Simulation summary

We ran DFT-r2SCAN on Al3 Cu2 Ir1 in Fmm2 and found that its unit cell volume (Z = 4) is 328.6 Å³. When Ba2 O6 Sn1 Ti1 in P4/mmm is calculated with MACE-MPA-0 (machine-learned potential), the unit cell volume is 138.4 Å³, the number of formula units Z is 1 and the volume per atom is 13.84 Å³. We ran non-SCC DFTB (tight binding) on O2 Si1 in Pna2₁ and found that its volume of the conventional unit cell (12 atoms) is 167.2 Å³. When Ba2 Ge1 Zn1 in Fm3̄m is calculated with MS1, the unit cell volume (Z = 4) is 533.6 Å³. We ran DFT-r2SCAN on Ga1 La1 Pt1 in Pnma and found that its cell volume (12 atoms) is 259.1 Å³. We ran DFT-r2SCAN on Sb2 Ti1 in I4/mcm and found that its unit-cell volume is 260.8 Å³ and its number of formula units Z is 4. We ran optB88-vdW on Mo1 Re1 S8 Sn2 in P3m1 and found that its cell volume V (Z = 1) is 247.6 Å³ and its volume per atom is 20.64 Å³. We ran r²SCAN+rVV10 on Al2 Mo1 O16 Tl2 W3 in P3m1 and found that its conventional cell volume (24 atoms) is 386.2 Å³ and its volume per atom is 16.09 Å³. When Al1 Au1 Se2 in R3̄m is calculated with DFT-HSE06, the cell volume V (hexagonal axes) is 275.4 Å³, the number of atoms in the cell is 12 and the volume per atom is 22.95 Å³. We ran PBEsol+D3(BJ) on α-B₆O and found that its unit-cell volume (hexagonal axes, 42 atoms) is 301.7 Å³. We ran DFT-PBE on Al3 Ga1 P1 Sb3 in Amm2 and found that its unit cell volume is 441.0 Å³ and its number of formula units Z is 2. We ran PET-MAD-S 1.6 (machine-learned potential) on Rb2NiTe2 in Immm and found that its unit-cell volume (Z = 2) is 335.5 Å³. When I4 Li1 Na3 in P4̄3m is calculated with vdW-DF, the volume of the conventional unit cell is 348.1 Å³, the number of atoms in the cell is 8 and the volume per atom is 43.52 Å³. When Mg2TeS in P-4m2 is calculated with DFT-PBE, the unit-cell volume (4 atoms) is 113.0 Å³ and the volume per atom is 28.25 Å³. When In1 N3 Zn3 in I4₁/amd is calculated with DFT-r2SCAN, the unit-cell volume is 1435 Å³, the number of atoms in the cell is 112 and the volume per atom is 12.81 Å³. When Li2 S3 Sn2 in C2/m is calculated with r²SCAN+rVV10, the unit cell volume is 660.8 Å³ and the number of atoms in the cell is 28.